Simulation summary

Task: estimate the ensemble Monte Carlo (on r2SCAN's valleys corrected by HSE06) result for ordered Hg0.25Cd0.75S [No. 215].
Answer: electron velocity roll-off from the peak field Ep to 2E_p 28 %, peak electron drift velocity 1.98 10⁷ cm/s, field required for 90% of maximum electron velocity 39 kV/cm, Monte Carlo electron mobility along the field 560 cm²/Vs, field Ep at the maximum of the electron velocity-field characteristic 50 kV/cm and ensemble-averaged electron energy at a field strength of 100 kV/cm 1.064 eV

Q: What does PET-OMAD-S (machine-learned potential) give for HgB2GeO6 [No. 148] ((11-20) plane strained biaxially by -1.5%)?
A: The volume is 9.8 Å³ per atom.

Task: estimate the r2SCAN with HSE06 band edges result for O_i in Bi6HfO8(PO4)2 [No. 5].
Answer: (2+/+) level relative to the valence band maximum 1.09 eV, (2+/+) level's depth below the conduction band minimum 3.02 eV, (+/0) level relative to the valence band maximum 1.19 eV, (+/0) level's depth below the conduction band minimum 2.92 eV, (0/-) level relative to the valence band maximum 1.21 eV and (0/-) level's depth below the conduction band minimum 2.91 eV

Task: estimate the GFN1-xTB (tight binding) result for Ga2Al2P3Sb [C2] (at 6 GPa).
Answer: lowest Γ-point phonon frequency excluding acoustic modes (imaginary reported as negative) 52.85 cm-1